Calculations on tetragonal pentaniobium trisilicide (110) on top of ε-ZnO₂H₂(001), fit 2 with r²SCAN+rVV10 yield a smallest cross-interface atomic separation of 2.15 Å and an interface dipole Δ of 0.179 eV. With DFT-r2SCAN, we obtain for AlWZr in Imma a CIE L* of 80, a redness (a*) of 0.00, a CIELAB yellow-blue coordinate b* of 5 and a CIELAB chroma C* of 5. Calculations on an As-site vacancy (V_As) in FeAsS in P2₁/c with r²SCAN with HSE06 band edges (remark: further charges may be stable) yield an unpaired-spin count for q = +1 of 2 and an unpaired-spin count for q = -1 of 2. With DFT-r2SCAN, we obtain for umangite (Cu₃Se₂) an energy span of the magnon dispersion of 416 meV. With DFT-HSE06, we obtain for CuCsS₄ in P1̄ a theoretical minimum direct energy gap of 2.24 eV and a theoretical Eg (with SOC) of 2.23 eV. Calculations on In₂Au₅Co in Pmm2 with PBEsol+DMFT yield a largest local d moment surviving at long times in the paramagnet of 1.618 Bohr magnetons and a largest instantaneous d-shell magnetic moment of 1.849 Bohr magnetons. With r²SCAN+rVV10, we obtain for C16H10N4O5 in C2/c a hole effective mass at 2° from [101] of 1.9 m0, a b-axis hole mass mh,b of 5.2 m0 and a mh* along [101̄] of 6.8 m0. Calculations on Sr₆P₂NCl₃ in C2/m with DFT-HSE06 yield a theoretical bandgap energy of 2.31 eV. With r²SCAN+U, we obtain for Ti₁₈Mn₃BaO₃₈ in P1̄ an electron DOS effective mass of 7.5 m0, a CB effective density of states at 300 K of 5.2e+20 cm⁻³, a ΔE to next CB (same spin) of 0.00 eV, a ΔE from CBM to opposite-spin CBM of 0.11 eV, an effective mass of a hole (m*h) of 11 m0 and a hole density-of-states effective mass of 7.2 m0. With DFT-r2SCAN, we obtain for Pdᵢ migration in monoclinic HfO₂ (2+ charge state) a migration barrier within the (1 0 0) plane of 3.72 eV and an upper bound for the barrier height of long-range 3-D migration of 3.95 eV. With DFT-r2SCAN, we obtain for NaBa3BiO6 in R-3c a high-frequency edge of the phonon DOS of 562 cm^-1, a phonon band center of 240 cm^-1, a θD (from mean phonon frequency) of 460 K, a widest gap in the phonon density of states of 32 cm^-1, a phonon zero-point energy EZP of 44.6 meV/atom and a constant-volume specific heat (Cv, 298 K) of 0.324 J/(g K). With DFT-r2SCAN, we obtain for Ga₂Sc₄O in I4/mmm a stiffness coefficient c11 of 204 GPa, a stiffness coefficient c12 of 52.5 GPa, a stiffness coefficient c13 of 43.1 GPa, a stiffness coefficient c33 of 166 GPa, a stiffness coefficient c44 of 44.2 GPa and a stiffness coefficient c66 of 77.5 GPa. Calculations on ZrRbCsF₆ in P3̄1c with DFT-r2SCAN yield a mean atomic volume of 23.2 A^3/atom. Calculations on P in P2/m with OFR2 (remark: doubtful: the gap is so narrow that the bands may be crossed or inverted) yield a theoretical minimum vertical band gap of 0.293 eV. Experimentally, P (black phosphorus, Cmce) has a band gap of 0.3 eV (bulk). Calculations on a-Ge₈Se₉₂ (at.%) with r²SCAN with HSE06's shift (remark: a learned potential made the glass; this method failed a lab check: Tauc gap, between like materials) yield a theoretical Tauc gap energy ET of 1.594 eV. Calculations on IrTlCs₂Cl₆ in Fm3̄m with r²SCAN+rVV10 yield a splitting of the top two valence bands of 0.00 eV.